First-principles data

## cubic CdS(110)/tetragonal InGaAs$_{2}$(112) [zincblende (110)] heterojunction, fit 2
HSE06 results
remark: not checked against measurements
VBO (film − the substrate): -1.44 eV
CBO (film − the substrate): 0.08 eV

## Pt$_{3}$STe$_{3}$Se$_{2}$ [R3, #146]
SCAN+rVV10 results
remark: doubtful: the cell and its end members may not have kept one structure
mixing energy relative to Pt$_{3}$SSe$_{5}$ and Pt$_{3}$STe$_{5}$ in the R3 structure: 16.38 meV atom⁻¹

## RbGe$_{3}$NbO$_{9}$ [P$\bar{6}$c2, #188]
r2SCAN+SOC results
spin-splitting energy ΔE (VB): 0.00 meV
conduction-electron spin splitting: 0.00 meV

## ZrSi on AlP(001)
r2SCAN with HSE06 band edges results
remark: this method failed a lab check: a barrier's change between two contacts on one III–V crystal; this method failed a lab check: a barrier's change between two nitrides or other such compounds on Si or Ge
E$_{c}$ − E$_{F}$ at the interface: 0.339 eV
E$_{F}$ − E$_{v}$ at the interface: 1.92 eV

## RbGdP$_{2}$S$_{6}$ [P$\bar{1}$, #2], 155Gd Mössbauer spectrum
r2SCAN+rVV10 results
isomer shift δ at the Gd site referred to a source embedded in SmPd$_{3}$: 0.60 mm/s
electric quadrupole interaction parameter eQV_zz for gadolinium: 4.12 mm/s
principal EFG component V$_{zz}$ at the Gd site: 9.36 ×10²¹ V/m²
electric field gradient asymmetry η at the gadolinium nucleus: 0.51

## Al$_{2}$B$_{3}$N$_{5}$ [R3m, #160], -2.25% (0001) biaxial strain
PET-MAD-S 1.6 (machine-learned potential) results
directionally averaged lattice thermal conductivity κ$_{L}$ at 300 K: 145.5 W/(m K)
phonon thermal conductivity κ$_{ph}$ in the plane normal to c at 300 K: 182.4 W/(m K)
c-axis phonon thermal conductivity κ$_{ph}$ at T = 300 K: 71.56 W/(m K)
isotopically pure lattice thermal conductivity κ$_{pure}$ at 300 K, averaged over x, y and z: 154.9 W/(m K)

## Rb$_{4}$SrCd$_{3}$F$_{12}$ [Im$\bar{3}$m, #229]
r2SCAN results
principal EFG component V$_{zz}$ at the Rb site: 1.80 ×10²¹ V/m²
electric field gradient asymmetry η at the rubidium nucleus: 0.00
Rb NQCC (absolute value): 5.81 MHz
max. NQR freq. (Rb): 2.91 MHz
principal EFG component V$_{zz}$ at the Sr site: 0.00 ×10²¹ V/m²
principal EFG component V$_{zz}$ at the Cd site: -4.50 ×10²¹ V/m²

## cubic Sc$_{2}$O$_{3}$, Si–F defect pair ($\mathrm{Si_{Sc}}$–$\mathrm{F_{O}}$)
HSE06 results
metastable (-/2-) level relative to the valence band maximum: 5.29 eV
metastable (-/2-) level's depth below the conduction band minimum: 0.41 eV

## Ti$_{3}$CuN [Pm$\bar{3}$m, #221]
r2SCAN results
G-modulus: 111 GPa
elastic modulus: 276 GPa
Poisson ratio: 0.25
density: 5.49 g cm⁻³
inverse volume compressibility: 182 GPa
A$_{U}$: 0.24

## La$_{2}$Mg$_{4}$IrCu [Amm2, #38]
r2SCAN results
Fermi-level DOS projected onto La 5d orbitals (per eV per La atom): 0.91
Fermi-level DOS projected onto La 4f orbitals (per eV per La atom): 0.098
Fermi-level DOS projected onto Ir 5d orbitals (per eV per Ir atom): 0.30
Fermi-level DOS projected onto Cu 3d orbitals (per eV per Cu atom): 0.047

## Cs$_{3}$Ce$_{3}$ThSe$_{8}$ [R$\bar{3}$m, #166]
r2SCAN+rVV10 results
principal EFG component V$_{zz}$ at the Cs site: -10.9 ×10²¹ V/m²
electric field gradient asymmetry η at the cesium nucleus: 0.47
Cs NQCC (absolute value): 0.901 MHz
max. NQR freq. (Cs): 0.189 MHz
principal EFG component V$_{zz}$ at the Th site: 12.5 ×10²¹ V/m²
electric field gradient asymmetry η at the thorium nucleus: 0.00

## C$_{17}$H$_{14}$FeO$_{3}$ [P$\bar{1}$, #2]
HSE06 results
computed smallest valence-to-conduction band separation at the same k-point: 3.25 eV
computed band gap with SOC: 3.25 eV

## Na2SiSe4 [C2/m]
r2SCAN+rVV10 results
shortest Si–Se bond length: 2.20 Å
shortest Na–Se bond length: 2.91 Å

## Ag$_{6}$HgF$_{8}$ [R$\bar{3}$, #148]
r2SCAN shifted to the HSE06 gap results
computed onset–gap separation (E$_{onset}$ − E$_{gap}$): 0.08 eV
energy at which direct absorption first reaches 10 per micrometre: 3.39 eV
optical absorption coefficient for vertical transitions at a wavelength of 589 nm: 2.9 per μm
photovoltaic efficiency limit of a 0.5 μm film from direct optical transitions: 25.0 %

## Y$_{3}$InN [Pm$\bar{3}$m, #221]
HSE06 results
electronic density of states near the Fermi level (within about 0.4 eV): 0.326 states/eV per atom

## PbIn$_{2}$Cl$_{4}$ [Pbam, #55]
r2SCAN+rVV10 results
Cl 3p PDOS per atom integrated over occupied states: 5.4
DOS-weighted average of E − E$_{VBM}$ over occupied Cl 3p states: -3.02 eV